Q: What does Boltzmann equation in r2SCAN give for Cs4B6Bi3Sb8 in F23 (temperature: 300)?
A: The mean relative phonon linewidth at room temperature (r2SCAN) is 3.9 %.